MgNi2Ga2 [P4/mbm]
functional: r2SCAN
V/N: 13.5 Å³ per atom